{"formula": "Y2NpS3", "sg": "I4/mmm", "xc": "DFT (r2SCAN)", "density [g/cm³]": 6.57, "energy above competing phases [meV/atom]": 1, "cohesive energy [eV/atom]": 5.78, "states at Fermi level [per eV per atom]": 0.54}
{"formula": "CsCm(SeO₄)₂", "sg": "No. 147", "xc": "DFT (r2SCAN)", "hole mass (in the ab plane) [m_e]": 12}
{"formula": "CoNi₂ZnN", "sg": "No. 123", "xc": "DFT (r2SCAN)", "resistivity times mean free path along worst axis [×10⁻¹⁶ Ω m²]": 22.3, "spin polarisation of current [%]": 45}
{"formula": "Pb₃ZnS₄", "sg": "No. 215", "xc": "WC", "remark": "doubtful: the gap is so narrow that the bands may be crossed or inverted", "theoretical smallest direct gap [eV]": 1.257}
{"formula": "TiV5Au2", "sg": "P-4m2", "xc": "DFT (r2SCAN)", "largest spin moment within a sphere [μB]": 1.33, "mean spin splitting in the top 1 eV of filled states [eV]": 0.023, "mean spin splitting in the bottom 1 eV of empty states [eV]": 0.054, "largest spin polarisation of a current [%]": 12, "best other order less best altermagnet [meV per magnetic atom]": 13}
{"formula": "cubic BaF₂(111)/hexagonal Ti(0001)", "xc": "r²SCAN+rVV10", "remark": "this method missed its lab check", "static permittivity of the film's bulk crystal along the normal": 7.33, "electronic permittivity of the film's bulk crystal along the normal": 2.30}
{"formula": "amorphous As13Sb10Te53Se24", "xc": "r²SCAN+rVV10", "remark": "a learned potential made the glass; this method failed its lab check; its conductivities tend to be low", "Allen-Feldman thermal conductivity (600 K) [W/(m K)]": 0.143}
{"formula": "Ti₅Fe₄Au", "sg": "No. 123", "xc": "DFT (r2SCAN)", "plasma frequency [eV]": 3.73, "rms Fermi velocity [×10⁵ m/s]": 3.45, "resistivity times mean free path [×10⁻¹⁶ Ω m²]": 14.3, "lowest plasma frequency [eV]": 0.94, "highest plasma frequency [eV]": 4.52, "resistivity times mean free path along best axis [×10⁻¹⁶ Ω m²]": 9.87}
{"formula": "C₁₀HgMn₂O₁₀", "sg": "No. 2", "xc": "DFT (LDA)", "remark": "doubtful: it includes the strain energy of another functional's geometry", "formation energy [eV/atom]": -0.77}
{"formula": "Sc₄RhCu₂Sn", "sg": "No. 166", "xc": "DFT (r2SCAN)", "theoretical band gap [eV]": 0.00}
{"formula": "BaAg2GeS4", "sg": "I-42m", "xc": "DD-RSH-CAM with spin-orbit coupling", "theoretical excess of the least direct gap over the band gap by DD-RSH-CAM [eV]": 0.45}
{"formula": "La₂CoIr", "sg": "No. 38", "xc": "DFT (r2SCAN)", "elastic constant (C44) [GPa]": 25.3, "elastic constant (C55) [GPa]": 25.4, "elastic constant (C66) [GPa]": 18.6}
{"formula": "hafnium sulphate", "sg": "No. 62", "xc": "DFT (r2SCAN)", "electron Frohlich coupling": 4.65, "electron polaron binding [meV]": 334, "mean longitudinal polar phonon [meV]": 67}
{"formula": "SrRhIrGa₂", "sg": "No. 119", "xc": "DFT (r2SCAN)", "shear modulus [GPa]": 48.3, "Young's modulus [GPa]": 123, "Poisson ratio": 0.27, "density [g/cm³]": 9.03, "hydrostatic bulk modulus [GPa]": 88.1, "universal anisotropy index": 0.28}
{"formula": "ZnGaPS", "sg": "No. 160", "xc": "DFT (r2SCAN)", "rms displacement at 298 K (Zn, c) [Å]": 0.094, "rms displacement at 298 K (Zn, perpendicular to c) [Å]": 0.103, "rms displacement at 298 K (Ga, c) [Å]": 0.090, "rms displacement at 298 K (Ga, perpendicular to c) [Å]": 0.084, "rms displacement at 298 K (P, c) [Å]": 0.084, "rms displacement at 298 K (P, perpendicular to c) [Å]": 0.080}
{"formula": "Sr₂Ni₃IrSn₄", "sg": "No. 115", "xc": "DFT (r2SCAN)", "states at Fermi level with spin-orbit coupling [per eV per atom]": 0.47}
{"formula": "ordered ScSn₀.₅Ge₀.₅", "sg": "No. 12", "xc": "DFT (r2SCAN)", "density [g/cm³]": 5.62, "energy above competing phases [meV/atom]": 84, "cohesive energy [eV/atom]": 4.51, "states at Fermi level [per eV per atom]": 0.28}
{"formula": "CdInBiTe", "sg": "No. 65", "xc": "r²SCAN+rVV10", "net magnetic moment [μB/atom]": 0.00}
{"formula": "RbLiMgS2", "sg": "I-4m2", "xc": "DFT (r2SCAN)", "hole mass (in the ab plane) [m_e]": 1.9, "hole mass (along c) [m_e]": 1.1}
{"formula": "TaNiGe", "sg": "No. 62", "xc": "DFT (r2SCAN)", "remark": "metallic, and in good metals electrons carry most of the heat", "bulk over shear modulus": 2.63, "longitudinal sound speed [km/s]": 5.16, "transverse sound speed [km/s]": 2.59, "mean sound speed [km/s]": 2.91, "Debye temperature [K]": 359, "minimum lattice thermal conductivity [W/(m K)]": 0.99}
{"formula": "ordered Cd₀.₂Hg₀.₈S", "sg": "No. 8", "xc": "DFT (PBEsol)", "bulk modulus [GPa]": 61}
{"formula": "double perovskite LiPr₂OsO₆", "xc": "DFT (r2SCAN)", "net moment without 4f moments [μB per formula unit]": 0.00}
{"formula": "TaNb₃Se₃S₃", "sg": "No. 6", "xc": "DFT (LDA)", "density of states within about 0.4 eV of the Fermi level [states/eV per atom]": 0.481}
{"formula": "VZn₂(1 0 7) surface", "sg": "No. 139", "xc": "DFT (r2SCAN)", "work function [eV]": 4.37}